Simulation summary

According to HSE06 with spin-orbit coupling, Bi1 Cs1 S4 Si1 [P2₁/c, #14] has a minimum direct gap minus fundamental gap from HSE06 with spin-orbit coupling of 0.09 eV and a HSE06 band gap reduction due to spin-orbit coupling of 0.51 eV.